DFT results

r2SCAN run on Sc2Mg2Hf3 in Cmmm finished: interband ε2 (0.5 eV) = 95, interband ε2 (0.75 eV) = 66, interband ε2 (1 eV) = 51, interband ε2 (1.25 eV) = 34, interband ε2 (1.5 eV) = 28, interband ε2 (2 eV) = 16
r2SCAN run on Ca7Si3N2 in P2/m finished: interband ε2 (3 eV) = 9.0, interband ε2 (5 eV) = 5.8
r2SCAN run on intermetallic BaNiIn3 in I4mm finished: interband ε2 (3 eV) = 12, interband ε2 (5 eV) = 5.8
r2SCAN run on Zr2PdGa in Amm2 finished: interband ε2 (0.5 eV) = 41, interband ε2 (0.75 eV) = 43, interband ε2 (1 eV) = 45, interband ε2 (1.25 eV) = 27, interband ε2 (1.5 eV) = 22, interband ε2 (2 eV) = 19
r2SCAN run on Sc6SiTe3S2 in C2/m finished: interband ε2 (0.5 eV) = 32, interband ε2 (0.75 eV) = 9.1, interband ε2 (1 eV) = 3.8, interband ε2 (1.25 eV) = 5.1, interband ε2 (1.5 eV) = 9.9, interband ε2 (2 eV) = 11
r2SCAN run on Ag5Au6In in Immm finished: interband ε2 (0.5 eV) = 52, interband ε2 (0.75 eV) = 25, interband ε2 (1 eV) = 11, interband ε2 (1.25 eV) = 6.9, interband ε2 (1.5 eV) = 4.3, interband ε2 (2 eV) = 3.7
r2SCAN run on Pd4Pt15Ag in P4/mmm finished: interband ε2 (3 eV) = 10, interband ε2 (5 eV) = 4.4
r2SCAN run on lithium silicide (Li15Si4) in I-43d finished: interband ε2 (0.5 eV) = 19, interband ε2 (0.75 eV) = 11, interband ε2 (1 eV) = 9.7, interband ε2 (1.25 eV) = 12, interband ε2 (1.5 eV) = 17, interband ε2 (2 eV) = 12
r2SCAN run on barium indium germanide (Ba2In5Ge3) in P-4m2 finished: interband ε2 (0.5 eV) = 45, interband ε2 (0.75 eV) = 37, interband ε2 (1 eV) = 42, interband ε2 (1.25 eV) = 37, interband ε2 (1.5 eV) = 28, interband ε2 (2 eV) = 23
r2SCAN run on intermetallic Y5CuPb3 in P63/mcm finished: interband ε2 (3 eV) = 10, interband ε2 (5 eV) = 9.8
r2SCAN run on GaBiSbO6 in P-31c finished: interband ε2 (0.5 eV) = 0.03, interband ε2 (0.75 eV) = 0.01, interband ε2 (1 eV) = 0.02, interband ε2 (1.25 eV) = 0.65, interband ε2 (1.5 eV) = 1.3, interband ε2 (2 eV) = 2.4
r2SCAN run on iridium platinum germanide (IrPtGe2) in P21/m finished: interband ε2 (3 eV) = 17, interband ε2 (5 eV) = 12
r2SCAN+rVV10 run on intermetallic BaAgBi2 in P4/nmm finished: interband ε2 (3 eV) = 13, interband ε2 (5 eV) = 5.9
r2SCAN run on LaY2Pt2AgIn3 in Amm2 finished: interband ε2 (0.5 eV) = 36, interband ε2 (0.75 eV) = 23, interband ε2 (1 eV) = 25, interband ε2 (1.25 eV) = 34, interband ε2 (1.5 eV) = 31, interband ε2 (2 eV) = 19
r2SCAN run on FeB-type YNi in Pnma finished: interband ε2 (0.5 eV) = 52, interband ε2 (0.75 eV) = 47, interband ε2 (1 eV) = 38, interband ε2 (1.25 eV) = 34, interband ε2 (1.5 eV) = 27, interband ε2 (2 eV) = 21
r2SCAN run on La2Pd3AgGa4 in P-4m2 finished: interband ε2 (3 eV) = 6.1, interband ε2 (5 eV) = 5.9
r2SCAN run on intermetallic Mg6Pd2Au in P42/mnm finished: interband ε2 (0.5 eV) = 159, interband ε2 (0.75 eV) = 83, interband ε2 (1 eV) = 41, interband ε2 (1.25 eV) = 25, interband ε2 (1.5 eV) = 18, interband ε2 (2 eV) = 11
r2SCAN run on intermetallic ScRe2 in P63/mmc finished: interband ε2 (3 eV) = 17, interband ε2 (5 eV) = 12
r2SCAN run on ordered Mg3In0.25Ga0.75 in P4/mmm finished: interband ε2 (3 eV) = 7.6, interband ε2 (5 eV) = 1.2
r2SCAN run on nickel palladium nitride (Ni4PdN) in C2/c finished: interband ε2 (0.5 eV) = 128, interband ε2 (0.75 eV) = 69, interband ε2 (1 eV) = 49, interband ε2 (1.25 eV) = 37, interband ε2 (1.5 eV) = 27, interband ε2 (2 eV) = 20
r2SCAN+rVV10 run on RuIBr2 in Amm2 finished: interband ε2 (0.5 eV) = 1.4, interband ε2 (0.75 eV) = 1.8, interband ε2 (1 eV) = 0.83, interband ε2 (1.25 eV) = 0.66, interband ε2 (1.5 eV) = 2.4, interband ε2 (2 eV) = 4.9
r2SCAN run on zirconium titanium germanide (ZrTi2Ge) in Cmcm finished: interband ε2 (0.5 eV) = 42, interband ε2 (0.75 eV) = 28, interband ε2 (1 eV) = 28, interband ε2 (1.25 eV) = 26, interband ε2 (1.5 eV) = 31, interband ε2 (2 eV) = 17
r2SCAN run on intermetallic ZrNb2Al2 in P4/mbm finished: interband ε2 (3 eV) = 15, interband ε2 (5 eV) = 9.9
r2SCAN run on intermetallic NbNiIr in P63/mmc finished: interband ε2 (3 eV) = 29, interband ε2 (5 eV) = 11